At the r2SCAN+U level, Cs2ScV3F12 (space group R-3m) shows a μ0M of 0.31 T and a Fermi-level spin polarization of 100 %.
According to r2SCAN+U+rVV10, NiFeCl5 (space group C2/c) has a local magnetic moment on Ni of -1.65 Bohr magnetons and a local magnetic moment on Fe of 3.89 Bohr magnetons.